{"formula": "sodium terbium zirconium sulfide (Na₃Tb₃ZrS₈)", "sg": "#166", "xc": "DFT (r2SCAN)", "volume of the unit cell (hexagonal axes, Z = 3) [Å³]": 1073}
{"formula": "magnesium lead sulfide (MgPb₃S₄)", "sg": "#221", "xc": "DFT (PBEsol)", "conventional cell volume (8 atoms) [Å³]": 192.9, "volume per atom [Å³]": 24.11}
{"formula": "Ni₂Pd₃ intermetallic", "sg": "#166", "xc": "DFT (r2SCAN)", "unit cell volume (hexagonal axes, Z = 3) [Å³]": 203.4, "volume per atom [Å³]": 13.56}
{"formula": "Ge₂ZrTiO₆", "sg": "#107", "xc": "DFT-LDA", "cell volume [Å³]": 253.1, "number of formula units Z": 2}
{"formula": "Ge3Hf3N8", "sg": "P-6", "xc": "DFT (PBE)", "cell volume V [Å³]": 209.2, "number of formula units Z": 1}
{"formula": "Sn₅S₄Te", "sg": "#87", "xc": "DFT (PBEsol)", "conventional cell volume [Å³]": 502.4, "number of formula units Z": 2, "volume per atom [Å³]": 25.12}
{"formula": "strontium hafnium oxide (Sr₂Hf₇O₁₆)", "sg": "#148", "xc": "r²SCAN+rVV10", "unit cell volume (hexagonal axes, Z = 3) [Å³]": 931.5}
{"formula": "sodium magnesium fluoride (Na₂MgF₄)", "sg": "#139", "xc": "PET-MAD-S 1.6 (machine-learned potential)", "volume of the conventional unit cell (14 atoms) [Å³]": 173.6}
{"formula": "francium cerium cadmium telluride (FrCeCdTe₃)", "sg": "#63", "xc": "r²SCAN+rVV10", "unit-cell volume (Z = 4) [Å³]": 951.8}
{"formula": "BiNO₂F₆", "sg": "#65", "xc": "DFT-LDA", "remark": "doubtful: it relaxed to a cell whose proportions differ from the given one's by over 8%", "cell volume V [Å³]": 248.8, "number of atoms in the cell": 20}
{"formula": "MgGe₂O₅", "sg": "#15", "xc": "hybrid DFT (HSE06)", "volume of the conventional unit cell [Å³]": 358.2, "number of formula units Z": 4, "volume per atom [Å³]": 11.20}
{"formula": "Zn₄B₆O₁₂Se", "sg": "#217", "xc": "r²SCAN+rVV10", "unit cell volume (46 atoms) [Å³]": 449.0, "volume per atom [Å³]": 9.760}
{"formula": "LiNiF4", "sg": "I41md", "xc": "r²SCAN+U", "unit cell volume (Z = 4) [Å³]": 244.1}
{"formula": "trogtalite (CoSe₂)", "xc": "DFT-LDA", "cell volume (Z = 4) [Å³]": 183.6}
{"formula": "TiAgIr₂ intermetallic", "sg": "#123", "xc": "PET-OMAD-S (machine-learned potential)", "unit cell volume (Z = 1) [Å³]": 58.37}
{"formula": "LaCo2B2", "sg": "I4/mmm", "xc": "r²SCAN+rVV10", "cell volume V [Å³]": 130.7, "number of atoms in the cell": 10}